compound	space group	case	functional	remark	result
Nb2Pd	#129	copper-for-palladium substitution (Cu_Pd), 1 in 8	r2SCAN	-	substitutional energy 0.7 eV
GdPuMn2As2O2	P4mm	-	r2SCAN	-	main component V_zz of the EFG tensor at Gd 16.3 ×10²¹ V/m²; EFG asymmetry parameter η at the Gd site 0.03; size of the Gd NMR quadrupolar coupling C_Q 499 MHz; highest Gd NQR frequency 250 MHz; main component V_zz of the EFG tensor at Mn 2.07 ×10²¹ V/m²; EFG asymmetry parameter η at the Mn site 0.40
TiCu5Zn4	#123	-	r2SCAN	-	main component V_zz of the EFG tensor at Ti 1.88 ×10²¹ V/m²; EFG asymmetry parameter η at the Ti site 0.00; size of the Ti NMR quadrupolar coupling C_Q 11.2 MHz; highest Ti NQR frequency 2.40 MHz
Ta4V2Ge5	#72	-	PET-OMat-S (machine-learned potential)	-	volume per atom 16 Å3/atom
Lu2BC2(110) slab	#139	-	r2SCAN	-	work function φ 2.8 eV
KTlInBr3	#44	-	r2SCAN	-	⟨ε_∞⟩ 4.043; direction-averaged n(0) 2.011
GeSb4S7	P21/m	-	r2SCAN + spin-orbit coupling	The undoped crystal's own electrons and holes change the coefficient by 10 μV/K or more up to 10¹⁸ per cm³ at 900 K, and the second set's often at heavier doping and lower temperature too. Those values hang on the gap, and on giving electrons and holes the same relaxation time. r2SCAN usually makes a gap too narrow. HSE06 gives these bands a gap of 1.58 eV	intrinsic S at 600 K -551 uV/K; intrinsic S at 900 K -372 uV/K
ZrVO4	P2/c	-	r2SCAN+U	-	largest sphere-integrated spin magnetic moment 0.77 μB